First-principles data

[r2SCAN] Hf₃Si in Pm-3n, cubic: volume-normalized absorption cross section of a small nanosphere in water (400–700 nm) = 16 μm²/μm³, volume-normalized absorption cross section of a small nanosphere in water (700–1350 nm) = 5.0 μm²/μm³
[r2SCAN] SrAu2Si2 in P4/nmm: volume-normalized absorption cross section of a small nanosphere in water (400–700 nm) = 22 μm²/μm³, volume-normalized absorption cross section of a small nanosphere in water (700–1350 nm) = 6.7 μm²/μm³
[r2SCAN] Sc₂Ag₃GeSe₆ in C2/m, monoclinic: volume-normalized absorption cross section of a small nanosphere in water (400–700 nm) = 6.9 μm²/μm³, volume-normalized absorption cross section of a small nanosphere in water (700–1350 nm) = 4.1 μm²/μm³
[r2SCAN] TaWRh6 in P4/mmm: volume-normalized absorption cross section of a small nanosphere in water (400–700 nm) = 6.2 μm²/μm³, volume-normalized absorption cross section of a small nanosphere in water (700–1350 nm) = 2.4 μm²/μm³
[r2SCAN] Y₄CaSe₅ in R-3m, rhombohedral: volume-normalized absorption cross section of a small nanosphere in water (400–700 nm) = 43 μm²/μm³, volume-normalized absorption cross section of a small nanosphere in water (700–1350 nm) = 7.9 μm²/μm³
[r2SCAN] GaIrSr in P-6m2, hexagonal: volume-normalized absorption cross section of a small nanosphere in water (400–700 nm) = 15 μm²/μm³, volume-normalized absorption cross section of a small nanosphere in water (700–1350 nm) = 8.1 μm²/μm³
[r2SCAN] AlRuMnV in P4mm, tetragonal: volume-normalized absorption cross section of a small nanosphere in water (400–700 nm) = 9.5 μm²/μm³, volume-normalized absorption cross section of a small nanosphere in water (700–1350 nm) = 3.5 μm²/μm³
[r2SCAN] Ru₂LaP₂ in I4/mmm, tetragonal: volume-normalized absorption cross section of a small nanosphere in water (400–700 nm) = 15 μm²/μm³, volume-normalized absorption cross section of a small nanosphere in water (700–1350 nm) = 7.7 μm²/μm³